Calculated properties

With DFT (r2SCAN), we obtain for Mg5PtZn4 (#123) an E_f of -0.25 eV atom⁻¹.
Calculations on columbite titanium dioxide with DFT (r2SCAN) yield an E_f of -3.32 eV atom⁻¹. Measurements on TiO2 (rutile, P42/mnm) find a formation enthalpy of -944 kJ/mol (298 K).
Calculations on cesium strontium iodide (#63) with PET-OMat-S (machine-learned potential) yield an E_f of -1.80 eV atom⁻¹.
Calculations on KCoSe2 (#160) with DFT (PBEsol) yield an E_f of -0.60 eV atom⁻¹.
Calculations on NbNi12Al3 (#123) with DFT (r2SCAN) yield an E_f of -0.40 eV atom⁻¹.
With PET-MAD-S 1.6 (machine-learned potential), we obtain for ZnZr2Ti (P4/mmm) an E_f of -0.12 eV atom⁻¹.
Calculations on lanthanum diiodide (#139) with vdW-DF3-opt2 yield an E_f of -1.47 eV atom⁻¹.
With DFT-LDA, we obtain for In2Al2BP5 (#8) (remark: doubtful: it includes the strain energy of another functional's geometry) an E_f of -0.27 eV atom⁻¹.
With DFT (r2SCAN), we obtain for Y4RuPd (#15) an E_f of -0.47 eV atom⁻¹.
With DFT (r2SCAN), we obtain for phenacite-type germanium nitride an E_f of -0.16 eV atom⁻¹. In the lab, Ge3N4 (phase not stated) shows a formation enthalpy of -67 kJ/mol (298 K).
With DFT (PBEsol), we obtain for KCu3SSe (#156) an E_f of -0.42 eV atom⁻¹.
Calculations on NdBr2F (#160) with r2SCAN+rVV10 yield an E_f of -2.97 eV atom⁻¹.